Calculated properties

[r²SCAN with spin–orbit coupling] DyCuOSe [P4/nmm]: intrinsic electron or hole concentration at 900 K = 2e+15 cm⁻³
[r²SCAN] scandium molybdenum oxide (Sc6MoO12) [R-3], at 600 K: third- to second-order force ratio F3/F2 in percent at classical thermal displacements = 21, percent of heat-carrying phonon scattering due to four-phonon processes = 18, percentage of κ_lat carried by phonon coherences = 42
[r²SCAN+rVV10] thallium indium gallium chloride (TlIn2GaCl6) [R3]: first-neighbor distance r(In–Cl) = 2.52 angstrom, first-neighbor distance r(Ga–Cl) = 3.01 angstrom, first-neighbor distance r(Tl–Cl) = 3.16 angstrom
[r²SCAN] Sr2GeO4 [P21/c]: lowest q = 0 optical phonon frequency ν_opt (minus sign if imaginary) = 65.58 1/cm, direction-averaged optical dielectric constant = 3.221, direction-averaged n(0) = 1.795
[B1WC] AgAlS2 [P3m1], +1% biaxial strain in the (10-10) plane: calculated bandgap = 2.7 eV [experiment: unstrained AgAlS2 (chalcopyrite, I-42d): band gap = 3.13 eV]
[r²SCAN] WAl3 [C2/m]: electronic DOS at the Fermi energy = 0.038 per eV per atom
[r²SCAN] Ag5(BF4)2F4 [P-1]: Ag 4d orbital occupancy per atom = 9.8, normalized first moment of the occupied Ag 4d projected density of states about the VBM = -1.17 eV, B 2p orbital occupancy per atom = 0.8, normalized first moment of the occupied B 2p projected density of states about the VBM = -7.40 eV, F 2p orbital occupancy per atom = 5.6, normalized first moment of the occupied F 2p projected density of states about the VBM = -4.64 eV
[r²SCAN with HSE06 band edges] neodymium sulfide (Nd10S19) [P42/n], sulfur vacancy, site 8g at 0.08 0.61 0.75, in the growth that favours it most (remark: further charges may be stable): formation energy in the 0 charge state with the Fermi level at the valence band maximum = 0.74 eV